First-principles data

Calculations on orthorhombic Y7Ge3N2 (Cmmm, no. 65) with r2SCAN meta-GGA yield an energy above hull of 220 meV/atom, a cohesive energy of 5.22 eV/atom, a states at Fermi level of 0.47 per eV per atom, an unenhanced Sommerfeld coefficient of 13.3 mJ/(mol K²) and a density of 5.59 g/cm³.
Calculations on NbVSSe3 (P3m1) with PBEsol+DMFT yield an electronic heat capacity coefficient γ of 14.856 mJ/(mol K²).
With r2SCAN meta-GGA, we obtain for SrCa5S6 (C2/m) a vibrational entropy (50 K) of 19 J/(mol K), a vibrational entropy (100 K) of 92 J/(mol K), a vibrational entropy (200 K) of 241 J/(mol K), a vibrational entropy (298 K) of 348 J/(mol K), a vibrational entropy (600 K) of 548 J/(mol K) and a vibrational entropy (1000 K) of 700 J/(mol K).
Calculations on cubic YTi2Al20 (Fd-3m, no. 227) with r2SCAN meta-GGA yield an energy above hull of 2 meV/atom, a cohesive energy of 3.94 eV/atom, a states at Fermi level of 0.29 per eV per atom, an unenhanced Sommerfeld coefficient of 15.6 mJ/(mol K²) and a density of 3.11 g/cm³.
With r2SCAN meta-GGA, we obtain for orthorhombic La2PdSi3 (Imm2, no. 44) an energy above hull of 46 meV/atom, a cohesive energy of 5.27 eV/atom, a states at Fermi level of 0.38 per eV per atom, an unenhanced Sommerfeld coefficient of 5.40 mJ/(mol K²) and a density of 5.92 g/cm³.
With r2SCAN meta-GGA, we obtain for tetragonal Rh2ZrSn (I4/mmm, no. 139) an energy above hull of 4 meV/atom, a cohesive energy of 5.79 eV/atom, a states at Fermi level of 0.33 per eV per atom, an unenhanced Sommerfeld coefficient of 3.16 mJ/(mol K²), a density of 10.2 g/cm³ and a formation energy with spin-orbit coupling of -0.834 eV/atom.
With r2SCAN meta-GGA, we obtain for Sc3Ag4Ge4 (Immm) an energy above hull of 93 meV/atom, a cohesive energy of 3.95 eV/atom, a states at Fermi level of 0.26 per eV per atom, an unenhanced Sommerfeld coefficient of 6.7 mJ/(mol K²) and a density of 6.98 g/cm³.
In the lab, Ta2C (P-3m1) shows a heat capacity of 60.9 J/(mol K) (hexagonal, 298 K). Calculations on α-tantalum hemicarbide (Ta2C) with r2SCAN meta-GGA yield an isochoric heat capacity (50 K) of 12.9 J/(mol K), an isochoric heat capacity (100 K) of 33.3 J/(mol K), an isochoric heat capacity (200 K) of 50.1 J/(mol K), an isochoric heat capacity (298 K) of 59.1 J/(mol K), an isochoric heat capacity (600 K) of 69.6 J/(mol K) and an isochoric heat capacity (1000 K) of 72.9 J/(mol K).
Calculations on monoclinic Ba(N3)Cl (P21/m, no. 11) with r2SCAN meta-GGA yield an isochoric heat capacity (50 K) of 31.5 J/(mol K), an isochoric heat capacity (100 K) of 64.5 J/(mol K), an isochoric heat capacity (200 K) of 86.5 J/(mol K), an isochoric heat capacity (298 K) of 95.5 J/(mol K), an isochoric heat capacity (600 K) of 109.0 J/(mol K) and an isochoric heat capacity (1000 K) of 116.5 J/(mol K).
Calculations on tetragonal Sc2Mn3RhSi4 (P-4m2, no. 115) with r2SCAN meta-GGA yield an energy above hull of 25 meV/atom, a cohesive energy of 4.88 eV/atom, a states at Fermi level of 0.35 per eV per atom, an unenhanced Sommerfeld coefficient of 8.3 mJ/(mol K²) and a density of 5.21 g/cm³.
With r2SCAN meta-GGA, we obtain for trigonal Mo3Fe8Ir (P3m1, no. 156) an energy above hull of 164 meV/atom, a cohesive energy of 5.01 eV/atom, a states at Fermi level of 0.92 per eV per atom, an unenhanced Sommerfeld coefficient of 25.9 mJ/(mol K²), a density of 10.01 g/cm³ and a formation energy with spin-orbit coupling of 0.098 eV/atom.
Calculations on hexagonal Ba3Rh(CN)3 (P63/m, no. 176) with r2SCAN meta-GGA yield a density at 300 K of 4.49 g/cm³, a static bulk modulus of 52 GPa, a bulk modulus at 0 K of 51 GPa, a bulk modulus at 300 K of 50 GPa, a heat capacity at constant pressure at 300 K of 195 J/(mol K) and a specific heat at 300 K of 0.329 J/(g K).
Calculations on orthorhombic NbGeO4 (Cmmm, no. 65) (+2% biaxial strain parallel to (001), zero out-of-plane strain) with PBEsol+DMFT yield an electronic heat capacity coefficient γ of 5.184 mJ/(mol K²).
With harmonic phonons in HSE06 (as a correction to r2SCAN's, with PBEsol+U's Born charges), we obtain for double perovskite Ba2MnMoO6 (Fm-3m, no. 225) a vibrational entropy at 298 K by HSE06 of 250 J/(mol K), a harmonic heat capacity at 298 K by HSE06 of 205 J/(mol K), a ratio of the lowest phonon gap's upper edge to its lower (1 if there is no gap) by HSE06 of 1.2, a highest phonon at Γ without the LO shift by HSE06 of 803 cm⁻¹, a most imaginary phonon (negative, or 0 if there is none) by HSE06 of 0 cm⁻¹ and a lowest optical phonon at Γ (negative if imaginary) by HSE06 of 90 cm⁻¹.
With a learned potential, harmonic, at constant volume, without any electrons' part, on a structure that the potential relaxed and DFT didn't, we obtain for orthorhombic Rb2GeI2Cl2 (Cmcm, no. 63) a harmonic heat capacity at 298 K by a learned potential of 170.8 J/(mol K).
Calculations on BaTbMn2O6 (Cmmm) with r2SCAN+U yield an energy above hull of 50 meV/atom, a states at Fermi level of 0.12 per eV per atom, an unenhanced Sommerfeld coefficient of 2.8 mJ/(mol K²), a density of 7.20 g/cm³ and a net moment without 4f moments of 7 μB per formula unit.